First-principles data

compound & symmetry & functional & result \\
\hline
PbHgTi$_2$O$_6$ & C2/c & DFT-r2SCAN & electric field gradient V$_{zz}$ at Pb 16.1 ×10²¹ V/m²; lead electric field gradient (EFG) asymmetry parameter 0.79; electric field gradient V$_{zz}$ at Ti -2.10 ×10²¹ V/m²; titanium electric field gradient (EFG) asymmetry parameter 0.45; Ti quadrupolar coupling constant C$_Q$ (absolute value) 12.5 MHz; max. NQR freq. (Ti) 2.63 MHz \\
PuGa$_4$ & Imma & DFT-r2SCAN & number of 4p electrons per gallium atom in filled states 1.8; centroid of the occupied Ga 4p PDOS (E$_F$ = 0) -3.42 eV \\